First-principles data

At the HSE06 level, the (011) surface of ordered Mg₀.₂₅Zn₀.₇₅S (space group Pm, no. 6) (top layer Zn₂S₂, then MgZnS₂, from the bulk band edges) shows an E_vac − E_VBM of 7.06 eV. At the HSE06 level, the (10-1) surface of Cs₂NaCoC₆N₆ (space group P2₁/c, no. 14) (top layer N, then N, C and C, from the bulk band edges) shows an E_vac − E_VBM of 8.58 eV.